Crystal; Space group; Functional; Total magnetic moment [μB/formula unit]
KB3S5; P1; r2SCAN+rVV10; 0.00
Ga2VO4 (gallium vanadium oxide); Imma; r2SCANh; 0.00